Simulation summary

r2SCAN+U run on Mn3CrO8 [P6_3mc] finished: electron effective mass = 5.10 m0
BLYP run on NbIr2 [P6/mmm] finished: wavenumber of the lowest-lying optical phonon at the Brillouin zone centre (negative if imaginary) = 102.8 cm⁻¹